r2SCAN meta-GGA gives Sr2Ru3B5 (C2) a Sr 4d projected DOS at the Fermi level (states/eV per Sr atom) of 0.24, a Ru 4d projected DOS at the Fermi level (states/eV per Ru atom) of 0.39 and a B 2p projected DOS at the Fermi level (states/eV per B atom) of 0.15.

r2SCAN meta-GGA gives VGe2 on α-Ga2O3(0001) a specific interface energy γi of 0.97 J m-2.